DFT results

HSE06 gives Ba4SrAu2O8 (I4/mmm) a calculated bandgap of 2.80 eV.

r2SCAN with HSE06 band edges predicts that N on O's site in LiCuO (I4/mmm) has an emission FWHM at 300 K for hole capture in charge state -1 of 0.31 eV.

r²SCAN predicts that GaLi2Pt (F-43m, No. 216) has a mass density of 8.51 g/cm³, an energy relative to competing phases of -46 meV atom⁻¹, a cohesive energy of the solid of 3.61 eV/atom and a D(EF) of 0.33 per eV per atom.

HSE06 gives CrB-type BV (-2.4% uniaxial deformation along [010]) a minimum optical phonon frequency ω_min at the Γ point (imaginary modes negative) of 256.5 cm-1.